First-principles data

With r2SCAN, we obtain for Ca2Pt4CuP3 in P-4m2 a Cu quadrupolar coupling magnitude of 5.71 MHz and a highest Cu NQR frequency of 2.85 MHz.
With r²SCAN+U+rVV10, we obtain for Mo₂Br₈Cl in C2/m, #12 a Cl quadrupolar coupling magnitude of 40.1 MHz and a highest Cl NQR frequency of 20.1 MHz.
With r2SCAN, we obtain for Sc₆GaBi₂ in P-62m, #189 a Bi quadrupolar coupling magnitude of 32.4 MHz and a highest Bi NQR frequency of 5.40 MHz.
Calculations on Y8Si3Te3S in R-3m with r²SCAN+rVV10 yield a S quadrupolar coupling magnitude of 0.286 MHz and a highest S NQR frequency of 0.143 MHz.
With r2SCAN, we obtain for LaNbB₄ in P6/mmm, #191 a Nb quadrupolar coupling magnitude of 16.0 MHz, a highest Nb NQR frequency of 2.66 MHz, a boron electric field gradient (V_zz) of 0.24 ×10²¹ V/m², a boron electric field gradient (EFG) asymmetry parameter of 0.00, a B quadrupolar coupling magnitude of 0.238 MHz and a highest B NQR frequency of 0.119 MHz.
Calculations on Lu3Ni6Si2 in Im-3m with r2SCAN yield a Ni quadrupolar coupling magnitude of 8.17 MHz, a highest Ni NQR frequency of 4.23 MHz, a silicon electric field gradient (V_zz) of 0.51 ×10²¹ V/m² and a silicon electric field gradient (EFG) asymmetry parameter of 0.00.
With r2SCAN, we obtain for CaGeSi in C2/m, #12 a Ge quadrupolar coupling magnitude of 37.5 MHz, a highest Ge NQR frequency of 6.18 MHz, a silicon electric field gradient (V_zz) of -3.21 ×10²¹ V/m² and a silicon electric field gradient (EFG) asymmetry parameter of 0.32.
With r²SCAN+rVV10, we obtain for Sr₃Ca₂Sb₃ in P6₃/mcm, #193 a Ca quadrupolar coupling magnitude of 0.261 MHz, a highest Ca NQR frequency of 0.056 MHz, an antimony electric field gradient (V_zz) of -8.57 ×10²¹ V/m², an antimony electric field gradient (EFG) asymmetry parameter of 0.16, a Sb quadrupolar coupling magnitude of 113 MHz and a highest Sb NQR frequency of 33.6 MHz.
Calculations on CaMgCu₁₇ in R3m, #160 with r2SCAN yield a Mg quadrupolar coupling magnitude of 2.11 MHz and a highest Mg NQR frequency of 0.633 MHz.
Calculations on La₃Ni₂Cu₂Ge₂Si₂ in Immm, #71 with r2SCAN yield a Cu quadrupolar coupling magnitude of 2.13 MHz, a highest Cu NQR frequency of 1.07 MHz, a germanium electric field gradient (V_zz) of 8.88 ×10²¹ V/m², a germanium electric field gradient (EFG) asymmetry parameter of 0.34, a Ge quadrupolar coupling magnitude of 42.1 MHz and a highest Ge NQR frequency of 6.95 MHz.
Calculations on Zr₆ON in P-31c, #163 with r2SCAN yield an O quadrupolar coupling magnitude of 0.100 MHz, a highest O NQR frequency of 0.030 MHz, a nitrogen electric field gradient (V_zz) of -0.30 ×10²¹ V/m², a nitrogen electric field gradient (EFG) asymmetry parameter of 0.00, a N quadrupolar coupling magnitude of 0.146 MHz and a highest N NQR frequency of 0.110 MHz.
With r²SCAN+rVV10, we obtain for KMgRhCl₆ in P312, #149 a Mg quadrupolar coupling magnitude of 1.45 MHz, a highest Mg NQR frequency of 0.436 MHz, a rhodium electric field gradient (V_zz) of 0.68 ×10²¹ V/m², a rhodium electric field gradient (EFG) asymmetry parameter of 0.00, a chlorine electric field gradient (V_zz) of 17.4 ×10²¹ V/m² and a chlorine electric field gradient (EFG) asymmetry parameter of 0.50.
Calculations on Mg₂RuGa₃ in P6₃/mmc, #194 with r2SCAN yield a Ru quadrupolar coupling magnitude of 25.5 MHz, a highest Ru NQR frequency of 7.66 MHz, a gallium electric field gradient (V_zz) of -9.88 ×10²¹ V/m², a gallium electric field gradient (EFG) asymmetry parameter of 0.71, a Ga quadrupolar coupling magnitude of 40.9 MHz and a highest Ga NQR frequency of 22.1 MHz.
Calculations on ScBC in P6₃/mmc, #194 with r2SCAN yield a B quadrupolar coupling magnitude of 0.285 MHz, a highest B NQR frequency of 0.142 MHz and a carbon electric field gradient (V_zz) of -0.02 ×10²¹ V/m².
Calculations on BaNiSi in P2₁3, #198 with r2SCAN yield a Ni quadrupolar coupling magnitude of 9.44 MHz, a highest Ni NQR frequency of 4.72 MHz, a silicon electric field gradient (V_zz) of 4.71 ×10²¹ V/m² and a silicon electric field gradient (EFG) asymmetry parameter of 0.00.
Calculations on NaMnTiS₄ in P2/m, #10 with r2SCAN yield a Mn quadrupolar coupling magnitude of 13.4 MHz, a highest Mn NQR frequency of 3.97 MHz, a titanium electric field gradient (V_zz) of -3.67 ×10²¹ V/m², a titanium electric field gradient (EFG) asymmetry parameter of 0.31, a Ti quadrupolar coupling magnitude of 21.9 MHz and a highest Ti NQR frequency of 4.66 MHz.